Computed values

We ran DFT (r2SCAN) on LiRhF6 (R-3) and found that its phonon entropy at 50 K is 19.2 J/(mol K), its phonon entropy at 100 K is 56.0 J/(mol K), its phonon entropy at 200 K is 130.4 J/(mol K), its phonon entropy at 298 K is 189.6 J/(mol K), its phonon entropy at 600 K is 313.6 J/(mol K) and its phonon entropy at 1000 K is 412.0 J/(mol K).
When Al3O4F (Cc, No. 9) is calculated with DFT (r2SCAN), the phonon entropy at 50 K is 0.8 J/(mol K), the phonon entropy at 100 K is 10.4 J/(mol K), the phonon entropy at 200 K is 48.8 J/(mol K), the phonon entropy at 298 K is 92.8 J/(mol K), the phonon entropy at 600 K is 202.4 J/(mol K) and the phonon entropy at 1000 K is 296.8 J/(mol K).
When GaMoO4 (I41md, No. 109) is calculated with r2SCAN+U, the phonon entropy at 50 K is 3.6 J/(mol K), the phonon entropy at 100 K is 18.6 J/(mol K), the phonon entropy at 200 K is 60.6 J/(mol K), the phonon entropy at 298 K is 99.6 J/(mol K), the phonon entropy at 600 K is 187.2 J/(mol K) and the phonon entropy at 1000 K is 259.2 J/(mol K).
We ran r2SCAN+rVV10 on GaSnON (Pca21, No. 29) and found that its phonon entropy at 50 K is 7.6 J/(mol K), its phonon entropy at 100 K is 25.6 J/(mol K), its phonon entropy at 200 K is 59.6 J/(mol K), its phonon entropy at 298 K is 87.6 J/(mol K), its phonon entropy at 600 K is 147.6 J/(mol K) and its phonon entropy at 1000 K is 196.4 J/(mol K).
When AgMg(CO3)2 (P-1) is calculated with DFT (r2SCAN), the phonon entropy at 50 K is 10 J/(mol K), the phonon entropy at 100 K is 40 J/(mol K), the phonon entropy at 200 K is 107 J/(mol K), the phonon entropy at 298 K is 163 J/(mol K), the phonon entropy at 600 K is 290 J/(mol K) and the phonon entropy at 1000 K is 402 J/(mol K).
We ran DFT (r2SCAN) on Na3OsH7 (P42/mnm, No. 136) and found that its phonon entropy at 50 K is 21 J/(mol K), its phonon entropy at 100 K is 62 J/(mol K), its phonon entropy at 200 K is 128 J/(mol K), its phonon entropy at 298 K is 179 J/(mol K), its phonon entropy at 600 K is 300 J/(mol K) and its phonon entropy at 1000 K is 414 J/(mol K).
We ran DFT (r2SCAN) on Zn4MnSe5 (Cm) and found that its phonon entropy at 50 K is 50 J/(mol K), its phonon entropy at 100 K is 136 J/(mol K), its phonon entropy at 200 K is 274 J/(mol K), its phonon entropy at 298 K is 366 J/(mol K), its phonon entropy at 600 K is 535 J/(mol K) and its phonon entropy at 1000 K is 661 J/(mol K).
When SrMg2Al2N4 (Cm) is calculated with DFT (r2SCAN), the phonon entropy at 50 K is 5.4 J/(mol K), the phonon entropy at 100 K is 26.1 J/(mol K), the phonon entropy at 200 K is 82.8 J/(mol K), the phonon entropy at 298 K is 137.7 J/(mol K), the phonon entropy at 600 K is 267.3 J/(mol K) and the phonon entropy at 1000 K is 374.4 J/(mol K).
We ran r2SCAN+U on MgFeP4O12 (C2/c) and found that its phonon entropy at 50 K is 16 J/(mol K), its phonon entropy at 100 K is 63 J/(mol K), its phonon entropy at 200 K is 175 J/(mol K), its phonon entropy at 298 K is 274 J/(mol K), its phonon entropy at 600 K is 508 J/(mol K) and its phonon entropy at 1000 K is 713 J/(mol K).
When BaPtGeO6 (P312, No. 149) is calculated with DFT (r2SCAN), the phonon entropy at 50 K is 19.8 J/(mol K), the phonon entropy at 100 K is 57.6 J/(mol K), the phonon entropy at 200 K is 130.5 J/(mol K), the phonon entropy at 298 K is 191.7 J/(mol K), the phonon entropy at 600 K is 326.7 J/(mol K) and the phonon entropy at 1000 K is 435.6 J/(mol K).
We ran r2SCAN+U on Ni3Mo2O8(TeO3) (C2/m, No. 12) and found that its phonon entropy at 50 K is 17 J/(mol K), its phonon entropy at 100 K is 75 J/(mol K), its phonon entropy at 200 K is 209 J/(mol K), its phonon entropy at 298 K is 323 J/(mol K), its phonon entropy at 600 K is 573 J/(mol K) and its phonon entropy at 1000 K is 779 J/(mol K).
When Y4GeO8 (Pnma, No. 62) is calculated with DFT (r2SCAN), the phonon entropy at 50 K is 14 J/(mol K), the phonon entropy at 100 K is 58 J/(mol K), the phonon entropy at 200 K is 164 J/(mol K), the phonon entropy at 298 K is 255 J/(mol K), the phonon entropy at 600 K is 451 J/(mol K) and the phonon entropy at 1000 K is 610 J/(mol K).
We ran DFT (r2SCAN) on calcium oxide (CaO) (P63/mmc, No. 194) and found that its phonon entropy at 50 K is 1.0 J/(mol K), its phonon entropy at 100 K is 6.8 J/(mol K), its phonon entropy at 200 K is 24.4 J/(mol K), its phonon entropy at 298 K is 39.8 J/(mol K), its phonon entropy at 600 K is 71.4 J/(mol K) and its phonon entropy at 1000 K is 96.2 J/(mol K). As measured, CaO (Fm-3m) has a standard entropy of 40 J/(mol K) (298.15 K).
When cubic nickel oxide (NiO) is calculated with r2SCAN+U, the phonon entropy at 50 K is 1.0 J/(mol K), the phonon entropy at 100 K is 6.2 J/(mol K), the phonon entropy at 200 K is 22.4 J/(mol K), the phonon entropy at 298 K is 37.0 J/(mol K), the phonon entropy at 600 K is 68.0 J/(mol K) and the phonon entropy at 1000 K is 92.6 J/(mol K). Experiment gives it a standard entropy of 38 J/(mol K) (cubic, 298 K).
When rock-salt strontium selenide (SrSe) is calculated with r2SCAN+rVV10, the phonon entropy at 50 K is 9.8 J/(mol K), the phonon entropy at 100 K is 31.0 J/(mol K), the phonon entropy at 200 K is 61.2 J/(mol K), the phonon entropy at 298 K is 80.2 J/(mol K), the phonon entropy at 600 K is 114.6 J/(mol K) and the phonon entropy at 1000 K is 140.0 J/(mol K).
We ran DFT (r2SCAN) on Pd2P2O7 (C2/c) and found that its phonon entropy at 50 K is 14 J/(mol K), its phonon entropy at 100 K is 50 J/(mol K), its phonon entropy at 200 K is 122 J/(mol K), its phonon entropy at 298 K is 186 J/(mol K), its phonon entropy at 600 K is 332 J/(mol K) and its phonon entropy at 1000 K is 460 J/(mol K).
We ran r2SCAN+rVV10 on Ag2MnAlSe4 (I-4, No. 82) and found that its phonon entropy at 50 K is 64.0 J/(mol K), its phonon entropy at 100 K is 139.2 J/(mol K), its phonon entropy at 200 K is 248.8 J/(mol K), its phonon entropy at 298 K is 322.4 J/(mol K), its phonon entropy at 600 K is 456.8 J/(mol K) and its phonon entropy at 1000 K is 558.4 J/(mol K).
We ran DFT (r2SCAN) on CsZnBP2O8 (P-1, No. 2) and found that its phonon entropy at 50 K is 34 J/(mol K), its phonon entropy at 100 K is 83 J/(mol K), its phonon entropy at 200 K is 168 J/(mol K), its phonon entropy at 298 K is 239 J/(mol K), its phonon entropy at 600 K is 407 J/(mol K) and its phonon entropy at 1000 K is 556 J/(mol K).
We ran DFT (r2SCAN) on Mg2SnO4 (P4122) and found that its phonon entropy at 50 K is 3.5 J/(mol K), its phonon entropy at 100 K is 18.9 J/(mol K), its phonon entropy at 200 K is 64.4 J/(mol K), its phonon entropy at 298 K is 109.2 J/(mol K), its phonon entropy at 600 K is 212.8 J/(mol K) and its phonon entropy at 1000 K is 297.5 J/(mol K).
When Mg2Mn(PO4)2 (P21/c, No. 14) is calculated with r2SCAN+U, the phonon entropy at 50 K is 10 J/(mol K), the phonon entropy at 100 K is 46 J/(mol K), the phonon entropy at 200 K is 130 J/(mol K), the phonon entropy at 298 K is 205 J/(mol K), the phonon entropy at 600 K is 380 J/(mol K) and the phonon entropy at 1000 K is 532 J/(mol K).
When orthorhombic SrIrO3 is calculated with DFT (r2SCAN), the phonon entropy at 50 K is 9.0 J/(mol K), the phonon entropy at 100 K is 33.0 J/(mol K), the phonon entropy at 200 K is 80.0 J/(mol K), the phonon entropy at 298 K is 118.0 J/(mol K), the phonon entropy at 600 K is 196.0 J/(mol K) and the phonon entropy at 1000 K is 257.5 J/(mol K).
We ran r2SCAN+U on Mn4Nb2O9 (P-3c1, No. 165) and found that its phonon entropy at 50 K is 16 J/(mol K), its phonon entropy at 100 K is 74 J/(mol K), its phonon entropy at 200 K is 201 J/(mol K), its phonon entropy at 298 K is 309 J/(mol K), its phonon entropy at 600 K is 537 J/(mol K) and its phonon entropy at 1000 K is 722 J/(mol K).
We ran r2SCAN+rVV10 on Li2CaBr4 (C2/m) and found that its phonon entropy at 50 K is 51.1 J/(mol K), its phonon entropy at 100 K is 115.5 J/(mol K), its phonon entropy at 200 K is 209.3 J/(mol K), its phonon entropy at 298 K is 273.0 J/(mol K), its phonon entropy at 600 K is 390.6 J/(mol K) and its phonon entropy at 1000 K is 478.8 J/(mol K).
When Rb2KHoF6 (P21/c, No. 14) is calculated with DFT (r2SCAN), the phonon entropy at 50 K is 60 J/(mol K), the phonon entropy at 100 K is 146 J/(mol K), the phonon entropy at 200 K is 275 J/(mol K), the phonon entropy at 298 K is 363 J/(mol K), the phonon entropy at 600 K is 529 J/(mol K) and the phonon entropy at 1000 K is 655 J/(mol K).